Computed values

W-Ir-Ni compound W2IrNi (Pmmm), on the lattice of W2IrPt
functional: DFT-r2SCAN
density of states within about 0.2 eV of the Fermi energy: 0.736 states/eV per atom
average Fermi velocity: 3.621 10⁵ m/s
direction-averaged Drude plasma frequency: 5.320 eV
orientation-averaged ρλ product: 9.638 10⁻¹⁶ Ω m²

Nb3Ga2/InGaAs2(001) Schottky junction
functional: r²SCAN with HSE06 band edges
remark: this method failed its lab check
φ_Bn: 0.05 eV
φ_Bp: 0.47 eV